DFT results

ordered GeSe0.75S0.25 (P-1), holes | HSE06 + spin-orbit coupling | maximum PF/τ at 300 K 12 ×10¹⁰ W/(m K² s) | maximum PF/τ at 600 K 31 ×10¹⁰ W/(m K² s) | maximum PF/τ at 900 K 49 ×10¹⁰ W/(m K² s)
LuAuSi (P-6m2), electrons | r²SCAN + spin-orbit coupling (remark: The undoped crystal's own electrons and holes change the coefficient by 10 μV/K or more up to 10²¹ per cm³ at 300 K, up to 10²¹ at 600 K and up to 10²¹ at 900 K, and the second set's often at heavier doping and lower temperature too. Those values hang on the overlap, and on giving electrons and holes the same relaxation time. r2SCAN can close a real gap. HSE06 gives these bands no gap) | maximum PF/τ at 300 K 3.5 ×10¹⁰ W/(m K² s) | maximum PF/τ at 600 K 10 ×10¹⁰ W/(m K² s) | maximum PF/τ at 900 K 15 ×10¹⁰ W/(m K² s)
MgIn2Te2Se2 (C2), holes | HSE06 + spin-orbit coupling | maximum power factor per unit relaxation time (PF/τ) for Seebeck magnitudes ≥ 100 μV/K at 300 K 5.9 ×10¹⁰ W/(m K² s)
lanthanum scandate (R-3c), electrons | HSE06 + spin-orbit coupling | maximum PF/τ at 300 K 8.4 ×10¹⁰ W/(m K² s) | maximum PF/τ at 600 K 27 ×10¹⁰ W/(m K² s) | maximum PF/τ at 900 K 46 ×10¹⁰ W/(m K² s)
Mg2Ga2Se2S3 (P-3m1), electrons | r²SCAN + spin-orbit coupling | maximum power factor per unit relaxation time (PF/τ) for Seebeck magnitudes ≥ 100 μV/K at 300 K 2.1 ×10¹⁰ W/(m K² s) | maximum power factor per unit relaxation time (PF/τ) for Seebeck magnitudes ≥ 100 μV/K at 600 K 22 ×10¹⁰ W/(m K² s)
dolomite-type barium titanium borate, holes | HSE06 + spin-orbit coupling | maximum PF/τ at 300 K 9.1 ×10¹⁰ W/(m K² s) | maximum PF/τ at 600 K 20 ×10¹⁰ W/(m K² s) | maximum PF/τ at 900 K 30 ×10¹⁰ W/(m K² s)
Sb2SiTe4 (R-3m), electrons | HSE06 + spin-orbit coupling | maximum PF/τ at 300 K 34 ×10¹⁰ W/(m K² s) | maximum PF/τ at 600 K 88 ×10¹⁰ W/(m K² s)
Sr5Ca3Si4 (Pm), electrons | r²SCAN + spin-orbit coupling (remark: The undoped crystal's own electrons and holes change the coefficient by 10 μV/K or more up to 10¹⁹ per cm³ at 900 K, and the second set's often at heavier doping and lower temperature too. Those values hang on the gap, and on giving electrons and holes the same relaxation time. r2SCAN usually makes a gap too narrow. HSE06 gives these bands a gap of 0.84 eV) | maximum power factor per unit relaxation time (PF/τ) for Seebeck magnitudes ≥ 100 μV/K at 300 K 3.0 ×10¹⁰ W/(m K² s) | maximum power factor per unit relaxation time (PF/τ) for Seebeck magnitudes ≥ 100 μV/K at 600 K 9.1 ×10¹⁰ W/(m K² s)